crystal; space group; system; method; result
C18H4F4N4Te4; P-1, #2; -; rVV10; "direction-averaged hole mass m_h (harmonic mean) 1.926 m0; Hill shear modulus 6.36 GPa; modulus of elasticity (Hill average) 16.76 GPa; Hill-averaged Poisson ratio 0.318"
Zn5S4Te; P3m1; -2% uniaxial strain along [1-100]; Stillinger-Weber (force field); softest optical mode frequency at q = 0 (negative if unstable) 23.53 cm-1
ordered In0.75Ga0.25As; P-4m2, #115; (110)-plane biaxial strain: -0.75%; GGA-PBEsol; softest optical mode frequency at q = 0 (negative if unstable) 44.16 cm-1
Pb2AuI7; P-1, #2; (100)-oriented surface, 8.6 Å thick film; GGA-PBEsol; E_surf 0.11 J/m2
TaW5Mo; Fmm2, #42; -; GGA-PBEsol; cell volume per atom 15.9 Å³ per atom
CrSeS; P63mc; at 300 K; r²SCAN+rVV10; "median MFP of heat-carrying phonons 110 nm; median group velocity v_g of the heat carriers 2.9 km/s; median τ_ph (heat carriers) 27 ps"
EuZrF7; P2_1, #4; -; r²SCAN; "⟨V_Bader⟩(Eu) 14.3 Å^3; ⟨V_Bader⟩(Zr) 9.9 Å^3; ⟨V_Bader⟩(F) 16.0 Å^3"
Al3BP4; R3m, #160; -; HISS; calculated minimum direct band gap 2.421 eV